DFT results

formula	space group	method	remark	heat of formation [eV per atom]
ZnNb3	Pm-3m	LDA	-	0.03
CuAu3Cl4	I-42m	PBEsol	-	0.04
ordered Mg0.4Cd0.2Zn0.4S	Imm2	r²SCAN+rVV10	-	-1.20
In2NiIr2Ti3Mg	Amm2	mBEEF	doubtful: it includes the strain energy of another functional's geometry	-0.51